{"formula": "triclinic Ca₂BrCl₇", "sg": "P1", "xc": "r²SCAN+D4", "remark": "doubtful: it includes the strain energy of another functional's geometry", "formation energy referenced to the P1̄ phases of CaCl₄ and CaBr₄ [meV per atom]": 14.66}